Simulation summary

Formula  Symmetry  Case  Method  Remark  Result
Sc2Fe3Al  R-3m  (11-23) surface  r2SCAN  -  E<sub>vac</sub> − E<sub>F</sub> 3.72 eV
AsO<sub>2</sub> (arsenic dioxide)  #62  -  r²SCAN+rVV10  -  frequency-pressure slope of the highest phonon mode -0.1 cm-1/GPa; mode Grüneisen parameter of the highest-frequency phonon 0.00; minimum phonon Gruneisen parameter with a low-frequency cutoff of 50 cm-1 -0.04; bulk modulus (K) 36 GPa
an amorphous solid of 66.7% C, 33.3% H by atoms, at 1.8 g/cm³  -  -  r²SCAN+rVV10  a learned potential made the glass; this method failed its lab check; its conductivities tend to be low  κ<sub>AF</sub> at 300 K 1.08 W/m-K; thermal diffusivity κ/(ρc) at 300 K 0.634 mm²/s
Er<sub>5</sub>Ni<sub>2</sub>Te<sub>2</sub>  #63  -  r2SCAN  -  elastic constant C<sub>44</sub> 36.3 GPa; elastic constant C<sub>55</sub> 23.3 GPa; elastic constant C<sub>66</sub> 34.7 GPa
CsNbS<sub>2</sub>  #187  -  vdW-DF-C09  -  stiffness matrix element C33 197.4 GPa; stiffness matrix element C44 44.89 GPa; polycrystalline Poisson's ratio ν (Hill average) 0.247; longitudinal sound velocity v<sub>l</sub> (polycrystalline) 5.145 km s⁻¹; transverse elastic wave velocity in the polycrystal 2.983 km s⁻¹; elastic Debye temperature θ<sub>D</sub> 353.6 K
C<sub>16</sub>H<sub>8</sub>Cl<sub>3</sub>Cu<sub>2</sub>N<sub>4</sub>S<sub>4</sub>Se<sub>4</sub>  #2  -  r²SCAN+rVV10  -  unscreened plasma frequency 0.81 eV; root mean square (RMS) electron velocity on the Fermi surface 1.73 ×10⁵ m/s; product of electrical resistivity ρ and carrier mean free path λ 143 ×10⁻¹⁶ Ω m²; minimum plasma energy ħω_p 0.27 eV; maximum plasma frequency 1.34 eV; product of bulk resistivity and mean free path (ρ<sub>0λ</sub>) along the optimal axis 53.5 ×10⁻¹⁶ Ω m²
NiCu2Sn3  R-3c  (11-23) surface  RPBE  -  adsorption energy of atomic hydrogen at the GGA-RPBE level 0.05 eV; adsorption energy of atomic sulfur at the GGA-RPBE level -0.71 eV; DFT-RPBE ΔΔE_ads(H − S) 0.76 eV
Cr<sub>2</sub>Co<sub>9</sub>Ni  #123  -  r²SCAN + spin-orbit coupling  -  spin magnetization 0.73 T